Compound & Space group & Theory & Solar absorptivity of the opaque material [%] & VLT (10 nm film) [%] & Hyperbolic bandwidth [eV] & Average interband contribution to Im(ε) in the 800–2500 nm range \\
\hline
rubidium tin antimonide (Rb₃SnSb₃) & Cm, monoclinic & r2SCAN+rVV10 & 68 & 43 & 0.00 & 1.5 \\